Computed values

DFT-r2SCAN predicts that In5CuCa6 (space group Cmmm) has a Vzz at the Cu nucleus of -0.77 ×10²¹ V/m², a Cu quadrupolar asymmetry parameter ηQ of 0.26, a Cu quadrupolar coupling magnitude of 4.09 MHz and a position of the highest-frequency peak in the copper NQR spectrum of 2.07 MHz.
DFT-r2SCAN predicts that Y2CF (space group P2/m) has a Vzz at the F nucleus of -1.65 ×10²¹ V/m² and a F quadrupolar asymmetry parameter ηQ of 0.24.
r2SCAN+rVV10 gives C16H14Cr2O4Se (space group C2/c) a Vzz at the Cr nucleus of 6.73 ×10²¹ V/m², a Cr quadrupolar asymmetry parameter ηQ of 0.29, a Cr quadrupolar coupling magnitude of 24.4 MHz, a position of the highest-frequency peak in the chromium NQR spectrum of 12.4 MHz, a Vzz at the Se nucleus of -25.8 ×10²¹ V/m² and a Se quadrupolar asymmetry parameter ηQ of 0.20.
r2SCAN+rVV10 gives C24H36N2O4S2 (space group P-1) a Vzz at the N nucleus of -11.4 ×10²¹ V/m², a N quadrupolar asymmetry parameter ηQ of 0.14, a N quadrupolar coupling magnitude of 5.61 MHz, a position of the highest-frequency peak in the nitrogen NQR spectrum of 4.40 MHz, a Vzz at the S nucleus of 3.51 ×10²¹ V/m² and a S quadrupolar asymmetry parameter ηQ of 0.09.
r2SCAN+rVV10 gives CuKTe (space group P63/mmc) a Vzz at the K nucleus of -0.96 ×10²¹ V/m², a K quadrupolar asymmetry parameter ηQ of 0.00, a K quadrupolar coupling magnitude of 1.40 MHz, a position of the highest-frequency peak in the potassium NQR spectrum of 0.700 MHz, a Vzz at the Cu nucleus of 9.20 ×10²¹ V/m² and a Cu quadrupolar asymmetry parameter ηQ of 0.00.
r2SCAN+rVV10 predicts that C18H26F12HgN2P2S2 (space group P-1) has a Vzz at the S nucleus of -20.9 ×10²¹ V/m², a S quadrupolar asymmetry parameter ηQ of 0.67, a S quadrupolar coupling magnitude of 35.1 MHz and a position of the highest-frequency peak in the sulfur NQR spectrum of 18.8 MHz.
DFT-r2SCAN predicts that GaIr2Mg2 (space group Immm) has a Vzz at the Mg nucleus of -1.69 ×10²¹ V/m², a Mg quadrupolar asymmetry parameter ηQ of 0.53, a Mg quadrupolar coupling magnitude of 8.12 MHz, a position of the highest-frequency peak in the magnesium NQR spectrum of 2.32 MHz, a Vzz at the Ga nucleus of 18.8 ×10²¹ V/m² and a Ga quadrupolar asymmetry parameter ηQ of 0.56.
DFT-r2SCAN gives Ba2Sr3GaAl5 (space group P-6m2) a Vzz at the Ba nucleus of -2.89 ×10²¹ V/m², a Ba quadrupolar asymmetry parameter ηQ of 0.00, a Ba quadrupolar coupling magnitude of 16.5 MHz, a position of the highest-frequency peak in the barium NQR spectrum of 8.26 MHz, a Vzz at the Ga nucleus of 2.51 ×10²¹ V/m² and a Ga quadrupolar asymmetry parameter ηQ of 0.00.
DFT-r2SCAN predicts that Cu3Mg2Sc3 (space group Immm) has a Vzz at the Mg nucleus of -0.85 ×10²¹ V/m², a Mg quadrupolar asymmetry parameter ηQ of 0.00, a Mg quadrupolar coupling magnitude of 4.09 MHz and a position of the highest-frequency peak in the magnesium NQR spectrum of 1.23 MHz.
DFT-r2SCAN predicts that CsNa(SH)2 (space group I4/m) has a Vzz at the Cs nucleus of 2.82 ×10²¹ V/m², a Cs quadrupolar asymmetry parameter ηQ of 0.00, a Cs quadrupolar coupling magnitude of 0.234 MHz, a position of the highest-frequency peak in the cesium NQR spectrum of 0.050 MHz, a Vzz at the Na nucleus of -0.67 ×10²¹ V/m² and a Na quadrupolar asymmetry parameter ηQ of 0.00.
r2SCAN+rVV10 predicts that C10H4I2 (space group P21/c) has a Vzz at the I nucleus of 132 ×10²¹ V/m², an I quadrupolar asymmetry parameter ηQ of 0.02, an I quadrupolar coupling magnitude of 2191 MHz and a position of the highest-frequency peak in the iodine NQR spectrum of 657 MHz.
DFT-r2SCAN predicts that GaPt5Zr (space group P4/mmm) has a Vzz at the Zr nucleus of -2.36 ×10²¹ V/m², a Zr quadrupolar asymmetry parameter ηQ of 0.00, a Zr quadrupolar coupling magnitude of 10.1 MHz, a position of the highest-frequency peak in the zirconium NQR spectrum of 3.02 MHz, a Vzz at the Ga nucleus of 0.63 ×10²¹ V/m² and a Ga quadrupolar asymmetry parameter ηQ of 0.00.